Calculated properties

Crystal, Space group, Case, Method, Computed bandgap energy [eV]
triclinic C7H7ClO4, P-1, at p = 0.5 GPa, HSE06+D3(BJ), 3.71